{"formula": "rhombohedral MnSO3", "sg": "R-3, No. 148", "xc": "r²SCAN+U and HSE06", "highest polar LO phonon frequency [cm⁻¹]": 992}
{"formula": "Y6NiRh5", "sg": "Cmmm", "xc": "r²SCAN", "width of the hyperbolic region [eV]": 0.00, "mean interband ε″ (800–2500 nm)": 33}
{"formula": "orthorhombic WMo11", "sg": "Immm, No. 71", "xc": "r²SCAN", "L*": 81, "a*": 0.00, "yellowness (b*)": -1, "CIE 1976 a,b chroma": 1}
{"formula": "R-3m PdCoO2(01-12) on I-42d MgGeP2(101)", "xc": "r²SCAN+rVV10", "shortest nearest-neighbour distance across the interface [Å]": 2.00, "dipole-induced potential shift at the interface [eV]": 0.54}